DFT results

[r²SCAN] Sc2Ru5GeSi2 (P4/mbm): calculated bandgap energy = 0.00 eV
[r2SCAN+rVV10] RbKSe2 (P-62m): calculated bandgap energy = 1.16 eV
[HSE] Rb2MnVF6 (Fm-3m): calculated bandgap energy = 3.63 eV
[PBE0-1/3] C12H14MnN4O14 (P-1), at 1.5 GPa: calculated bandgap energy = 1.92 eV
[HSE] Ti2PdNiZn2In2 (P-4m2), constrained to the Zr2PdNiZn2In2 lattice: calculated bandgap energy = 0.00 eV
[r²SCAN] titanium orthosilicate (TiSiO4) (I41/a): calculated bandgap energy = 2.90 eV
[HSE] silver astatide (AgAt) (F-43m): calculated bandgap energy = 1.43 eV
[r²SCAN] HfZr2P (Cmcm): calculated bandgap energy = 0.00 eV
[r²SCAN] Eu2O2Br (C2/m): calculated bandgap energy = 0.00 eV
[r²SCAN] YWN3 (R-3c), treated as non-magnetic: calculated bandgap energy = 0.00 eV
[PBEsol+DMFT] ScMnCu2 (P4/mmm): calculated bandgap energy = 0.00 eV
[HSE] Bi2PS (R-3m): calculated bandgap energy = 0.00 eV
[HSE] Y12Ge5S28 (P1): calculated bandgap energy = 1.95 eV [expt.: Y6Ge2.5S14 (alloy, hexagonal, P63): band gap = 1.71 eV]
[DFT-LDA] W2Si3C5 (P3m1): calculated bandgap energy = 0.00 eV
[HSE] FrCoP (C2/m): calculated bandgap energy = 0.00 eV
[HSE] Co2PdPt (Cmmm): calculated bandgap energy = 0.00 eV